Simulation summary

Calculations on MgC₂ (001) [I4/mmm] (thickness t = 11.2 Å) with GGA-PBEsol (remark: doubtful: the cells may differ in a second way, such as a distortion that only some of them made, so their differences needn't come from the stated change) yield an E_vac − E_CBM of 4.59 eV. In experiments on PbCO3 (Pnma), the band gap is 4.4 eV. In experiments on PbCO3 (cerussite, Pnma), the density is 6.5 g/cm³ (specific gravity). With HSE06 hybrid DFT, we obtain for PbCO₃ [R3̄c] a theoretical Eg (direct) of 5.00 eV, a density of 5.90 g/cm^3 and an energy above the convex hull of competing phases of 15 meV per atom. With r2SCAN+rVV10, we obtain for the (10-13) surface of TlZrTeSe [P3m1] an E_surf of 0.32 J/m². Calculations on Tb₃TiBi₅ [Imm2] with r2SCAN+rVV10 (remark: 4f moments left out; the magnetic order is undecided) yield a largest atom-resolved magnetic moment of 1.21 μ_B, a magnetic polarization J of 0.07 T, an absolute spin polarisation at the Fermi level of 46 % and a FM stabilisation energy against the most favourable competing order of 1 meV per magnetic atom. With r2SCAN meta-GGA, we obtain for Na₅Li₄Ta₃S₁₂ [P2/c] an optical permittivity ε_opt of 5.76, a frequency of the lowest-lying optic mode at the zone centre of 39 cm⁻¹, a highest zone-centre vibrational frequency including the LO shift of 419 cm⁻¹ and a mean polar phonon frequency of 128 cm⁻¹. Calculations on SrMg₂Sb₂ [P3̄m1] with GW (G0W0 from LDA) yield a theoretical minimum direct energy gap of 2.121 eV. With r2SCAN meta-GGA, we obtain for zinc-blende CuCl [F4̄3m] (temperature: 600, doping: 21) a doping-optimised n-type power factor along the most favourable axis at 600 K for a 10 fs scattering time of 5.9 μW/(cm K²), a hole conductivity effective mass at p = 10²¹ cm⁻³ and 600 K of 2.28 m0, a complexity factor Nv*K* for p-type doping of 10²¹ carriers/cm³ at 600 K of 2.8 and a peak thermoelectric power factor (PF) for holes along the most favourable axis at 600 K with a constant relaxation time of 10 fs of 46.4 μW/(cm K²). Calculations on MnFe [P4/mmm] with GGA-PBE yield a density of 8.33 g/cm^3, an energy above the convex hull of competing phases of 14 meV per atom, an E_coh per atom of 4.40 eV per atom and an electronic density of states at the Fermi level N(EF) of 0.89 per eV per atom. With r2SCAN+rVV10, we obtain for NaGeO₂(OH) [P2₁] an average volume per atom of 11.5 Å^3/atom. With r2SCAN meta-GGA, we obtain for NbMoGe₄ [P4/mmm] a room-temperature resistivity of 22.9 μΩ cm. With r2SCAN meta-GGA, we obtain for YPt₂Be₂ [I4/mmm] an average volume per atom of 15.5 Å^3/atom. With PBE+D3(BJ), we obtain for a 2D sheet of WMoS₃Se [Cm] (thickness 1 layer) a cleaving energy of 0.55 J/m². Calculations on Ta₂NbTe₆ [C2/m] with revPBE (remark: doubtful: it includes the strain energy of another functional's geometry) yield an E_form of -0.37 eV per atom. In the lab, LiF (Fm-3m) shows a = 4.026 Å and a density of 2.638 g/cm³ (halite type, X-ray density). With GGA-PBEsol, we obtain for B1 LiF a cell length a of 4.003 Å, a density of 2.686 g/cm^3, an average distance from each atom to its closest neighbor of 2.001 Å, a shortest F–neighbor distance in the first coordination shell of 2.001 Å and a d_max from F to its first coordination shell of 2.001 Å. With r2SCAN+rVV10, we obtain for Rb₅Cd₂Tl₁₁ [Amm2] a density of 7.59 g/cm^3, an energy above the convex hull of competing phases of -20 meV per atom, an E_coh per atom of 1.97 eV per atom and an electronic density of states at the Fermi level N(EF) of 0.18 per eV per atom. With r2SCAN, of the electrons alone, at long wavelengths, we obtain for NaBaLaCl₆ [P3] an optical anisotropy Δn of 0.037 and a refraction index of 1.803.